{"formula": "AlPO2S2", "sg": "P42/m, no. 84", "xc": "r²SCAN+rVV10", "total spin moment [μB/formula unit]": 0.00}
{"formula": "Ba2MnO3", "sg": "P-3m1", "xc": "optB86b-vdW", "remark": "another spin order may be lower", "total spin moment [μB/formula unit]": 5.00}
{"formula": "Cu2In2O5", "sg": "Pna21, no. 33", "xc": "DFT-HSE06", "remark": "the magnetic order is undecided", "total spin moment [μB/formula unit]": 0.00}
{"formula": "Mn4Co5", "sg": "I4/mmm, no. 139", "xc": "r²SCAN+rVV10", "remark": "another spin order may be lower", "total spin moment [μB/formula unit]": 22.60}
{"formula": "perovskite KNiF3", "sg": "Pm-3m", "xc": "r²SCAN+U", "remark": "in its own antiferromagnetic order", "total spin moment [μB/formula unit]": 0.00}
{"formula": "Co4CuIn3", "sg": "P4/mmm, no. 123", "xc": "DFT-PBEsol", "remark": "another spin order may be lower", "total spin moment [μB/formula unit]": 1.29}
{"formula": "Li2Mn2GeO5", "sg": "P21", "xc": "DFT-r2SCAN", "total spin moment [μB/formula unit]": 0.00}
{"formula": "Sr3RuFe2O9", "sg": "P-3m1, no. 164", "xc": "DFT-r2SCAN", "total spin moment [μB/formula unit]": 11.34}
{"formula": "YCo3B2", "sg": "P6/mmm, no. 191", "xc": "DFT-r2SCAN", "total spin moment [μB/formula unit]": 0.00}
{"formula": "Fe5B2Si", "sg": "I4/mcm", "xc": "DFT-PBEsol", "total spin moment [μB/formula unit]": 7.80}
{"formula": "GeSi3O8", "sg": "C2, no. 5", "xc": "DFT-r2SCAN", "total spin moment [μB/formula unit]": 0.00}
{"formula": "TaNCl2", "sg": "P63/m, no. 176", "xc": "r²SCAN+rVV10", "total spin moment [μB/formula unit]": 0.00}
{"formula": "Li2CoO2", "sg": "P-3m1, no. 164", "xc": "r²SCAN+U", "total spin moment [μB/formula unit]": 0.00}
{"formula": "ZrMnPt2", "sg": "I-4m2, no. 119", "xc": "DFT-r2SCAN", "total spin moment [μB/formula unit]": 3.79}
{"formula": "Sr2Fe3RhSi4", "sg": "P-4m2, no. 115", "xc": "DFT-r2SCAN", "total spin moment [μB/formula unit]": 0.00}
{"formula": "Li2FeO2F", "sg": "P-3m1, no. 164", "xc": "PBE+U", "remark": "another spin order may be lower", "total spin moment [μB/formula unit]": 5.00}
{"formula": "A15 V3Ge", "xc": "AM05", "total spin moment [μB/formula unit]": 0.00}
{"formula": "BaNd4Se6", "sg": "Cmcm, no. 63", "xc": "r²SCAN+rVV10", "remark": "4f moments left out", "total spin moment [μB/formula unit]": 0.00}
{"formula": "Lu2W3O12", "sg": "Ia-3d", "xc": "r²SCANh", "total spin moment [μB/formula unit]": 0.00}
{"formula": "Ca3LaO4", "sg": "Pm-3m", "xc": "DFT-r2SCAN", "total spin moment [μB/formula unit]": 0.00}
{"formula": "GdScAu2", "sg": "Fm-3m, no. 225", "xc": "DFT-r2SCAN", "total spin moment [μB/formula unit]": 0.00}
{"formula": "Y3Ni13B2", "sg": "P6/mmm", "xc": "TPSS", "remark": "other calculations of this phase find no net moment", "total spin moment [μB/formula unit]": 1.25}
{"formula": "NiPt", "sg": "P2/m, no. 10", "xc": "DFT-PBEsol", "total spin moment [μB/formula unit]": 0.99}
{"formula": "Rb2ZnGeTe4", "sg": "C2/c, no. 15", "xc": "r²SCAN+rVV10", "total spin moment [μB/formula unit]": 0.00}
{"formula": "CsCrWCl6", "sg": "Cm, no. 8", "xc": "r²SCAN+U+rVV10", "total spin moment [μB/formula unit]": 0.00}
{"formula": "Sm2Ir3Ga9", "sg": "Cmcm, no. 63", "xc": "DFT-r2SCAN", "remark": "4f moments left out", "total spin moment [μB/formula unit]": 0.00}
{"formula": "TiTa2C3", "sg": "Immm, no. 71", "xc": "DFT-r2SCAN", "total spin moment [μB/formula unit]": 0.00}
{"formula": "Cu11ZnGa4", "sg": "Cm, no. 8", "xc": "DFT-r2SCAN", "total spin moment [μB/formula unit]": 0.00}
{"formula": "Ba3Ho2O5Cl2", "sg": "I4/mmm", "xc": "DFT-r2SCAN", "remark": "4f moments left out", "total spin moment [μB/formula unit]": 0.00}
{"formula": "vacancy-ordered double perovskite Rb2PtBr6", "sg": "Fm-3m, no. 225", "xc": "r²SCAN+rVV10", "total spin moment [μB/formula unit]": 0.00}
{"formula": "LiRh3O6", "sg": "P2/m, no. 10", "xc": "DFT-r2SCAN", "remark": "the magnetic order is undecided", "total spin moment [μB/formula unit]": 0.73}
{"formula": "Nb12InAl3", "sg": "Pmmm, no. 47", "xc": "DFT-r2SCAN", "total spin moment [μB/formula unit]": 0.00}